SiO<sub>2</sub> (100) [P4<sub>1</sub>2<sub>1</sub>2] on top of AgScSe<sub>2</sub> (10-10) [P-3m1] by r²SCAN+rVV10 with HSE06 band edges → barrier height for holes going from SiO<sub>2</sub> to AgScSe<sub>2</sub> -3.89 eV, barrier height for electrons going from AgScSe<sub>2</sub> to SiO<sub>2</sub> 2.32 eV
Ag (Im-3m) by r²SCAN → free-carrier plasma frequency 9.38 eV, √⟨v_F²⟩ 14.7 ×10⁵ m/s, ρ<sub>0</sub> × λ 8.35 ×10⁻¹⁶ Ω m² [measured: Ag (Fm-3m): plasma energy = 9.2 eV (Drude plasma energy)]
PdS2Br6 (P-1), at 8 GPa by rev-vdW-DF2 (remark: doubtful) → directional harmonic mean hole mass ⟨1/m<sub>h</sub>*⟩⁻¹ 0.610 mₑ
MoTeSe (R3m), at 600 K by r²SCAN+rVV10 → phonon thermal conductivity along the a axis 16 W m-1 K-1, LTC along the b-axis 16 W m-1 K-1, lattice part of the thermal conductivity along c 1.1 W m-1 K-1
CaNiC<sub>2</sub> (Amm2) by r²SCAN → volume-specific absorption cross-section σ<sub>abs</sub>/V of a small sphere in H₂O (400–700 nm) 16 μm²/μm³, volume-specific absorption cross-section σ<sub>abs</sub>/V of a small sphere in H₂O (700–1350 nm) 2.3 μm²/μm³
Ca<sub>2</sub>HfZrN<sub>4</sub> (P2/m), at 300 K by r²SCAN → frequency at 50% cumulative lattice thermal conductivity 98 cm^-1, frequency at 90% cumulative lattice thermal conductivity 304 cm^-1
KInCl<sub>2</sub> (P4/mmm) by r²SCAN+rVV10 → m<sub>e</sub>* 0.35 mₑ
Hf<sub>3</sub>Rh<sub>2</sub>Au<sub>3</sub> (P-62m) by r²SCAN → V<sub>zz</sub>(Hf) 16.4 ×10²¹ V/m², magnitude of C<sub>Q</sub>(Hf) 1340 MHz, position of the highest-frequency peak in the hafnium NQR spectrum 287 MHz, V<sub>zz</sub>(Rh) 11.5 ×10²¹ V/m², η<sub>Q</sub>(Rh) 0.00
Cd<sub>9</sub>In<sub>14</sub>GeS<sub>32</sub> (C2/m), neutral vacant In site by r²SCAN → change in total cell magnetization due to one vacancy 1 μ_B
ScWN<sub>3</sub> (P2<sub>1</sub>/m), Sc interstitial, in equilibrium with the phases into which the crystal would decompose by r²SCAN with HSE06 band edges (remark: further charges may be stable) → formation energy ΔE<sub>f</sub> with the Fermi level at the center of the bandgap 0.41 eV
Rb5NbO4F2 (Amm2) by r²SCAN → hole mass along the a-axis 2.3 mₑ
BaSr5Te6 (C2/m) by r²SCAN+rVV10 → calculated smallest valence-to-conduction band separation at the same k-point 2.57 eV, calculated fundamental gap including spin–orbit effects 1.77 eV